Simulation summary

We ran r2SCAN meta-GGA on C14 Laves phase TaCo₂ (uniaxially strained by +1.5% along [11-20]) and found that its lattice constant c is 7.678 Å, its density is 13.31 g/cm³, its mean distance to the nearest neighbour is 2.481 Å, its shortest distance from Co to its first shell of neighbours is 2.345 Å, its longest distance from Co to its first shell of neighbours is 2.398 Å and its mean transverse strain is -0.411 %. In experiments on unstrained TaCo2 (α, MgZn2 type, P63/mmc), a = 4.797, c = 7.827 Å (X-ray diffraction) and the density is 12.73 g/cm³ (X-ray density, X-ray diffraction).

We ran r2SCAN meta-GGA on Sr₄LaAg₅ (P4/mmm, tetragonal) and found that its interband ε2 (0.5 eV) is 52, its interband ε2 (0.75 eV) is 26, its interband ε2 (1 eV) is 12, its interband ε2 (1.25 eV) is 8.3, its interband ε2 (1.5 eV) is 6.6 and its interband ε2 (2 eV) is 7.1.

We ran r2SCAN meta-GGA on MgZnS2 (P3m1) (3 + 3 superlattice) and found that its mean electron effective mass is 0.24 m_e.

When C on O's site in rutile SnO2 (P42/mnm) is calculated with r2SCAN meta-GGA, the transition level above valence band (+2/-1) is 1.53 eV.

When Zr15TiO32 (P1) is calculated with r2SCAN meta-GGA, the electronic permittivity by r2SCAN is 4.96.

We ran DFT (PBEsol) on Ga₂AlB₃N₂P₄ (Cm, monoclinic) (biaxial ε_∥ = +1.5%, (001) plane) (remark: without LO-TO splitting) and found that its highest zone-center phonon frequency is 901 cm-1.

We ran r2SCAN meta-GGA on Rh₆In₂C (Fm-3m, cubic) and found that its volume is 14.2 Å³/atom.

When amorphous Ge30As21Se49 is calculated with r²SCAN with HSE06's shift (remark: a learned potential made the glass), the refractive index at 1550 nm is 3.063.

When rhombohedral gadolinium oxyfluoride is calculated with r2SCAN meta-GGA, the lowest optical phonon at the zone centre (negative if imaginary) is 101.0 cm⁻¹.

When Ca₂ZnAsN (P2₁/m, monoclinic) (at T = 300 K) is calculated with r2SCAN meta-GGA, the lattice thermal conductivity (a) is 4.0 W/(m K), the lattice thermal conductivity (b) is 5.3 W/(m K) and the lattice thermal conductivity (c) is 2.9 W/(m K).

We ran r2SCAN meta-GGA on YNi₃Al₉ (R32, rhombohedral) and found that its unscreened plasma energy of free electrons is 3.39 eV, its least unscreened plasma energy over polarisations is 3.19 eV, its lowest plasmon is 16.19 eV, its sunlight absorbed by an opaque piece is 48 %, its daylight through a 10 nm film is 18 % and its width of hyperbolic range is 0.00 eV.

We ran r2SCAN meta-GGA on Tutton salt Tl₂Mg(SO₄)₂·6H₂O and found that its energy above hull is 0.0 meV/atom, its cohesive energy is 3.91 eV/atom, its density is 3.60 g/cm³ and its formation energy with spin-orbit coupling is -1.333 eV/atom. Experiment gives it a density of 3.573 g/cm³ (293 K).

We ran r2SCAN meta-GGA on Na₄Ce₃PmS₈ (R-3m, rhombohedral) and found that its energy above hull is 0.0 meV/atom, its density is 3.84 g/cm³ and its net moment without the 4f moments of Pm is 3 μB per formula unit.

We ran r²SCAN shifted to the HSE06 gap on Rb₂Zr(PO₄)₂ (P-3, trigonal) and found that its refractive index at long wavelengths is 1.59, its electronic permittivity is 2.53, its refractive index at 589 nm is 1.61, its birefringence at long wavelengths is 0.006, its birefringence at 589 nm is 0.007 and its Abbe number is 53.

When Y₂Pt₄GaAl₃ (P-4m2, tetragonal) is calculated with r2SCAN meta-GGA, the states at Fermi level with spin-orbit coupling is 0.49 per eV per atom.

When Y2MgPd3 (P-3m1) is calculated with r2SCAN meta-GGA, the plasma frequency is 4.57 eV, the rms Fermi velocity is 5.75 ×10⁵ m/s, the resistivity times mean free path is 14.4 ×10⁻¹⁶ Ω m², the lowest plasma frequency is 4.55 eV, the highest plasma frequency is 4.57 eV and the resistivity times mean free path along best axis is 14.1 ×10⁻¹⁶ Ω m².